crystal, symmetry, case, functional, result, experimental value
In4Ca2SrO9, R32, -, hybrid DFT (HSE06), computed smallest direct gap 3.071 eV, -
C3H3ClN2O3, P21/m, -, HSE06+D3(BJ), computed smallest direct gap 4.303 eV; hole mass (harmonic mean over directions) 3.213 m_e, -
BiBaSbO6, P312, on the lattice of BaBiAsO6, DFT (PBEsol), computed smallest direct gap 2.472 eV, -
Al2Te3, I41md, -, hybrid DFT (HSE06), computed smallest direct gap 2.613 eV, "Al2Te3 (hexagonal, P63mc): band gap = 2.2 eV"
BiTaLi6O8, Fmm2, -1% uniaxial strain along [010], M06-HF, computed smallest direct gap 10.26 eV, -
WBi2O6, Aea2, "-4.5% biaxial strain in the (001) plane, other dimensions held", hybrid DFT (HSE06), "computed smallest direct gap 3.073 eV; energy relative to the unstrained cell 38.00 meV/atom; mean in-plane stress, positive in tension -10.69 GPa", -
Ga2InB2P5, R3m, -, hybrid DFT (HSE06), computed smallest direct gap 0.860 eV, -
NaLiMgSe2, P3m1, on the lattice of NaLiMgS2, DD-RSH-CAM, computed smallest direct gap 4.288 eV, -